DFT results

Formula & Functional & Remark & log10 of the number of compensating elementary charges per cm³ \\
\hline
germanium containing 10^18.5 gallium atoms per cm³ and grown at 700 °C & VASP (PBEsol with hybrid band edges) & an upper limit & 12 \\